crystal; symmetry; case; theory; remark; result
YGaI; #164; positive charge carriers (holes); r2SCAN + SOC; The undoped crystal's own electrons and holes change the coefficient by 10 μV/K or more up to 10²¹ per cm³ at 300 K, up to 10²¹ at 600 K and up to 10²¹ at 900 K, and the second set's often at heavier doping and lower temperature too. Those values, of which some even have their sign reversed, hang on the overlap, and on giving electrons and holes the same relaxation time. r2SCAN can close a real gap. HSE06 gives these bands no gap; "Seebeck coefficient at 900 K (doping 1e+18 per cm³) -75 μV/K; Seebeck coefficient at 900 K (doping 1e+19 per cm³) -75 μV/K; Seebeck coefficient at 900 K (doping 1e+20 per cm³) -74 μV/K; Seebeck coefficient at 900 K (doping 1e+21 per cm³) -23 μV/K"
SrGa₂B₂O₇; #63; conduction electrons; r2SCAN + SOC; -; "Seebeck coefficient at 900 K (doping 1e+18 per cm³) -529 μV/K; Seebeck coefficient at 900 K (doping 1e+19 per cm³) -333 μV/K; Seebeck coefficient at 900 K (doping 1e+20 per cm³) -152 μV/K"